formula; symmetry; method; result
Ga₂AlSb₃; P3m1; PW91; "unit cell volume 179.3 Å³; number of atoms in the cell 6"
AgAs₂F₁₂; P1̄; r2SCAN+D3(BJ); conventional cell volume (15 atoms) 195.2 Å³
Sr₄CaZn; P4/mmm; DFT (PBEsol); "cell volume 249.6 Å³; number of formula units Z 1; volume per atom 41.61 Å³"
SnPtGe; F-43m; AM05; conventional cell volume (Z = 4) 245.4 Å³
magnesium sulphide (MgS); F4̄3m; HSE06 hybrid DFT; "cell volume 181.6 Å³; number of formula units Z 4; volume per atom 22.70 Å³"
Ti₂MnFe; Fm3̄m; DFT (PBEsol); volume of the conventional unit cell (Z = 4) 200.7 Å³
MgCd₂ZnS₄; Pm; DFT-LDA; "unit cell volume 179.0 Å³; number of atoms in the cell 8"
C6H8N2Se2; P21/c; rVV10; unit cell volume (Z = 2) 408.8 Å³
wurtzite SiGe; P6₃mc; GFN1-xTB (tight binding); "cell volume V (4 atoms) 92.62 Å³; volume per atom 23.15 Å³"
B₆Si; R3̄m; vdW-DF-C09; "cell volume V (hexagonal axes) 396.2 Å³; number of formula units Z 6"
Cu₂TcCl₆; R3̄; r2SCAN+rVV10; "unit cell volume (hexagonal axes) 570.5 Å³; number of formula units Z 3"
PtCoSi₄; R3̄m; DFT (PBE); "volume of the conventional unit cell (hexagonal axes, Z = 3) 260.8 Å³; volume per atom 14.49 Å³"
GaAlSe₃; Cm; DFT-LDA; "unit cell volume 437.4 Å³; number of formula units Z 4; volume per atom 21.87 Å³"
RbW₂O₅; Pnma; r2SCAN meta-GGA; "volume of the conventional unit cell 476.5 Å³; number of atoms in the cell 32"
La₆AgAuO₁₂; C2/m; DFT (PBEsol); "volume of the conventional unit cell (Z = 2) 603.6 Å³; volume per atom 15.09 Å³"
Au₄Zr₂Se₃S₃; Cm; r2SCAN meta-GGA; "volume of the unit cell 607.7 Å³; number of formula units Z 2"
Ti₃Ru₅Al₂; P4/mmm; SevenNet-0 (machine-learned potential); unit cell volume (Z = 1) 142.3 Å³
MnFeAl₂; Pmmm; r2SCAN meta-GGA; cell volume (4 atoms) 53.00 Å³
La2ScTiO6; P21/c; r2SCAN meta-GGA; unit cell volume (20 atoms) 257.8 Å³
La8Te11S; C2; HSE06 hybrid DFT; "unit cell volume 1622 Å³; number of formula units Z 2; volume per atom 40.54 Å³"
B₁₂P₆As₃BiSb₂; Pm; GFN1-xTB (tight binding); cell volume V (24 atoms) 323.4 Å³
In2Al4NSb5; P3m1; DFT (PBEsol); volume of the conventional unit cell (12 atoms) 331.4 Å³
RbSrCO₃F; P6̄m2; r2SCAN+D3(BJ); "unit cell volume 114.8 Å³; number of formula units Z 1"
TiTeSe; F4̄3m; r2SCAN meta-GGA; "unit cell volume (Z = 16) 1242 Å³; volume per atom 25.87 Å³"
AlRuAs; P4/nmm; MACE-MPA-0 (machine-learned potential); volume of the conventional unit cell (6 atoms) 97.58 Å³
Cr₂TcO₆; P4₂/mnm; r2SCAN+U; "volume of the conventional unit cell 182.2 Å³; number of formula units Z 2"
Sr₂GeNbO₆; Fm3̄m; r2SCAN meta-GGA; "cell volume V 486.8 Å³; number of formula units Z 4; volume per atom 12.17 Å³"
TaRh; P4/nmm; BLYP; unit cell volume (4 atoms) 68.33 Å³
Pb₂CaWO₆; I4/m; DFT (PBE); "unit cell volume 290.2 Å³; number of atoms in the cell 20"
Si₅Se₇; C2/m; SOGGA11; unit cell volume (24 atoms) 462.1 Å³
InGa₃N₃As; Cm; HSE06 hybrid DFT; volume of the unit cell (Z = 2) 239.2 Å³
Ti₂Ge; R3̄m; PET-MAD-S 1.6 (machine-learned potential); "unit cell volume (hexagonal axes) 162.5 Å³; number of formula units Z 3"